Calculated properties

DFT-HSE06 predicts that β-BaZrF$_{6}$ (+1.5% biaxial strain in the (001) plane) has a lowest optical phonon frequency at Γ (imaginary shown as negative) of 40.59 cm^-1. WC predicts that Mg2Cd3S3Te2 [R3m] (remark: doubtful: it includes the strain energy of another functional's geometry) has a formation energy of -0.74 eV per atom. DFT-r2SCAN gives the (111) face of IrGa$_{3}$ [P4$_{2}$/mnm] (Ga-terminated, with a half layer of Ga and 2 Ga beneath) a direction-averaged surface stress (tensile positive) of 2.3 N/m. r2SCAN + SOC predicts that hole carriers in half-Heusler TiPdSn [F$\bar{4}$3m] (remark: The undoped crystal's own electrons and holes change the coefficient by 10 μV/K or more up to 10¹⁹ per cm³ at 600 K and up to 10²⁰ at 900 K, and the second set's often at heavier doping and lower temperature too. Those values, of which some even have their sign reversed, hang on the gap, and on giving electrons and holes the same relaxation time. HSE06 gives these bands a gap of 0.71 eV) has a S at carrier concentration 1e+18 cm⁻³ and T = 300 K of 636 μV/K, a S at carrier concentration 1e+19 cm⁻³ and T = 300 K of 438 μV/K, a S at carrier concentration 1e+20 cm⁻³ and T = 300 K of 246 μV/K and a S at carrier concentration 1e+21 cm⁻³ and T = 300 K of 93 μV/K. r2SCAN + SOC gives hole carriers in BaZnPF [P4/nmm] (remark: The undoped crystal's own electrons and holes change the coefficient by 10 μV/K or more up to 10¹⁸ per cm³ at 600 K and up to 10¹⁹ at 900 K, and the second set's often at heavier doping and lower temperature too. Those values hang on the gap, and on giving electrons and holes the same relaxation time. r2SCAN usually makes a gap too narrow. HSE06 gives these bands a gap of 1.19 eV) a S at carrier concentration 1e+18 cm⁻³ and T = 600 K of 643 μV/K, a S at carrier concentration 1e+19 cm⁻³ and T = 600 K of 468 μV/K, a S at carrier concentration 1e+20 cm⁻³ and T = 600 K of 271 μV/K and a S at carrier concentration 1e+21 cm⁻³ and T = 600 K of 81 μV/K. r2SCAN+U+rVV10 gives the (130) face of Ni(BF$_{4}$)F [P4/n] a surface energy of 0.66 J m-2. DFT-r2SCAN gives V$_{4}$Ru$_{4}$Pt$_{5}$ [I4/m] an unsigned quadrupole coupling constant (QCC) of Ru of 26.4 MHz and a maximum ruthenium nuclear quadrupole resonance (NQR) frequency of 7.36 MHz. DFT-r2SCAN gives Sc2Au [Pnma] a (ρλ)_max (worst transport axis) of 49.7 ×10⁻¹⁶ Ω m².